DFT results

We ran PET-OMAD-S+D3(BJ) (machine-learned potential) on pyrochlore Sc2Si2O7 [Fd-3m] and found that its wavenumber of the lowest-lying optical phonon at the Brillouin zone centre (negative if imaginary) is 67.87 1/cm.
When LaRu2 on diamond (001) is calculated with r2SCAN, the energy per unit interface area is 3.82 J/m2.